| compound | symmetry | theory | result |
|---|---|---|---|
| Sc3CSb | Cmcm | r2SCAN meta-GGA | minimum Sc–C interatomic distance 2.30 Å; minimum Sc–Sb interatomic distance 3.03 Å |
| Rb2KTcO4 | I-4 | r2SCAN meta-GGA | minimum Tc–O interatomic distance 1.81 Å; minimum K–O interatomic distance 2.63 Å; minimum Rb–O interatomic distance 2.79 Å |